Compound; Space group; Case; Method; Result
Ni₂YP₂(103) slab; I4/mmm; Ni-terminated, with P beneath; DFT-r2SCAN; outer atoms move out from slab middle (Ni) -0.36 Å
VRb₂Br₄; I4/mmm; -; DFT-HSE06; computed least direct gap 3.78 eV
AgGeO3; Pmma; -; r2SCAN+rVV10; bulk modulus 50 GPa
C19H20Ru; P-1; -; r2SCAN+rVV10; "mean Bader basin volume (Ru) 15.1 Å³; mean Bader basin volume (C) 9.5 Å³; mean Bader basin volume (H) 6.8 Å³"
AgRbF₄; I4/mcm; -; DFT-r2SCAN; "energy above hull 9 meV/atom; cohesive energy 3.10 eV/atom; density 4.08 g/cm³"
CoFePBr; Pmm2; -; DFT (LDA); volume 16 Å³/atom
Pt₂SnS₄Se₂; P3m1; neutral sulfur-site vacancy (site 2 of 4), 36-atom supercell, referenced to the pure elements; rVV10; defect formation energy 1.9 eV
Ir₃ZrHf₂Li₃Si₃; P3m1; -; DFT-r2SCAN; volume 15 Å³/atom
Heusler ScCu2Ga; Fm-3m; -; DFT-r2SCAN; "plasma energy 5.1 eV; root mean square Fermi speed 0.66 ×10⁶ m/s; states of both spins at Fermi level 0.33 per eV per atom; electron phonon coupling lambda 0.36; transport electron phonon coupling 0.39; phonon energy below which half of the transport coupling lies 11 meV"
Pm3̄m KMgF₃(100)/Pna2₁ ZnCl₂(010) heterojunction; -; -; r2SCAN+rVV10 with HSE06 band edges; "valence offset (film less substrate) -1.84 eV; conduction offset (film less substrate) 2.39 eV"
MoNb₂Ta₂Ti₄; P1̄; -; DFT-r2SCAN; "width of hyperbolic range 0.00 eV; mean interband ε2 from 800 to 2500 nm 57"
α-quartz silica; P3₂21; complex formed by arsenic at the silicon position and aluminum at the silicon position; PBE0; "transition level above valence band (+1/0) 0.82 eV; transition level above valence band (0/-2) 5.91 eV"